First-principles data

Task: estimate the Stillinger-Weber (force field) result for Hg₄SSe₂Te in Amm2.
Answer: cell volume V 457.6 Å³ and number of atoms in the cell 16

Q: What does r2SCAN give for MoNi₃Al₂ in P4/mmm?
A: The cell volume V (Z = 1) is 72.53 Å³.

Task: estimate the MACE-MPA-0 (machine-learned potential) result for LaFe₂Ga₂ in I4/mmm.
Answer: cell volume V (Z = 2) 184.4 Å³

Q: What does GFN1-xTB (tight binding) give for TiS₂ in Pbcn?
A: The cell volume V is 211.5 Å³, the number of formula units Z is 4 and the volume per atom is 17.62 Å³.

Q: What does LDA give for CdZnAsI in R3m?
A: The cell volume V (hexagonal axes, Z = 3) is 334.3 Å³.

Q: What does SOGGA give for CeFe3B2 in P6/mmm?
A: The cell volume V is 63.74 Å³ and the number of formula units Z is 1.

Task: estimate the r2SCAN result for Zr₃Re₃Si₂B in P-62m.
Answer: cell volume V (9 atoms) 137.1 Å³

Q: What does MACE-MPA-0 (machine-learned potential) give for LuYAl2O6 in Fm-3m?
A: The cell volume V is 400.1 Å³ and the number of formula units Z is 4.

Q: What does PBEsol give for CdAlSbTe in R3m?
A: The cell volume V (hexagonal axes, 12 atoms) is 376.7 Å³.

Task: estimate the HSE06+D3(BJ) result for HfZrSe2Te2 in P2/m.
Answer: cell volume V 156.2 Å³ and number of formula units Z 1

Q: What does r2SCAN give for D023 ZrAl₃ in I4/mmm?
A: The cell volume V is 275.7 Å³, the number of atoms in the cell is 16 and the volume per atom is 17.23 Å³.

Q: What does LDA give for perovskite BaSnO₃?
A: The cell volume V (Z = 1) is 68.40 Å³.

Task: estimate the r²SCAN+SOC result for WMoGe₄ in C2/m.
Answer: cell volume V 180.6 Å³ and number of formula units Z 2

Task: estimate the HSE06+D3 result for CuHg2AlSe4 in Pmn21.
Answer: cell volume V (Z = 2) 388.8 Å³

Q: What does WC give for Pt₅S in C2/m?
A: The cell volume V (12 atoms) is 185.4 Å³.

Task: estimate the r2SCAN result for Sr3V3Sb2O14 in P-1.
Answer: cell volume V (Z = 2) 647.2 Å³